When ScPt2Ga in I-4m2 is calculated with MACE-MPA-0 (machine-learned potential), the min. optical phonon freq. at Γ (imag. as negative) is 81.01 1/cm.
We ran PBEsol on CoPtNiSi3 in R3m and found that its min. optical phonon freq. at Γ (imag. as negative) is 99.21 1/cm.
We ran HSE06 on quaternary Heusler MnCoNiSn in F-43m (+1% biaxial strain in the (001) plane, other dimensions held) and found that its min. optical phonon freq. at Γ (imag. as negative) is 178.7 1/cm.
When InGaSSe2 in Cc (-1.5% biaxial strain in the (010) plane) is calculated with PBEsol, the min. optical phonon freq. at Γ (imag. as negative) is 45.98 1/cm.
When Cs2KCuF6 in Fm-3m (-1.6% biaxial strain in the (111) plane) is calculated with r2SCAN, the min. optical phonon freq. at Γ (imag. as negative) is 67.33 1/cm.
When RbSc2Br7 in Cmmm is calculated with PET-MAD-S 1.6 (machine-learned potential), the min. optical phonon freq. at Γ (imag. as negative) is 29.33 1/cm.
When Sr4SbBiO in I4mm is calculated with PET-MAD-S 1.6 (machine-learned potential), the min. optical phonon freq. at Γ (imag. as negative) is 60.60 1/cm, the directionally averaged lattice thermal conductivity κ_L at room temperature is 2.201 W/mK, the lattice thermal conductivity perpendicular to the c axis at room temperature is 2.713 W/mK, the κ_L along the c axis at room temperature is 1.177 W/mK and the isotropic average of the lattice thermal conductivity tensor at room temperature in the absence of isotopic disorder is 2.206 W/mK.
When D022 VAl3 is calculated with PET-OMat-S (machine-learned potential), the min. optical phonon freq. at Γ (imag. as negative) is 221.3 1/cm.
When MgSnTe2 in R-3m is calculated with MACE-MPA-0 (machine-learned potential), the min. optical phonon freq. at Γ (imag. as negative) is 52.63 1/cm.
We ran HSE06 on BaCo2Sb2 in I4/mmm (remark: doubtful: it relaxed to a cell whose proportions differ from the given one's by over 8%) and found that its min. optical phonon freq. at Γ (imag. as negative) is -60.39 1/cm.
We ran PET-MAD-S 1.6 (machine-learned potential) on PdAl2 in Fm-3m (+3.6% biaxial strain in the (001) plane, other dimensions held) and found that its min. optical phonon freq. at Γ (imag. as negative) is 195.5 1/cm.
When Cs2NiIClBr2 in Pm is calculated with PET-OMat-S (machine-learned potential), the min. optical phonon freq. at Γ (imag. as negative) is 40.04 1/cm.
When ZrVGe in I4/mmm is calculated with r2SCAN, the min. optical phonon freq. at Γ (imag. as negative) is 128.2 1/cm.
We ran MACE-MPA-0+D3(BJ) (machine-learned potential) on Ga3AlAs2Sb2 in Pmm2 (+0.8% biaxial strain in the (100) plane) and found that its min. optical phonon freq. at Γ (imag. as negative) is 53.12 1/cm.
When Pb3Zn3S2Se4 in P-3m1 is calculated with SevenNet-l3i5 (machine-learned potential), the min. optical phonon freq. at Γ (imag. as negative) is -92.66 1/cm.
When W2ZnS4 in Fd-3m is calculated with r2SCAN, the min. optical phonon freq. at Γ (imag. as negative) is -325.9 1/cm.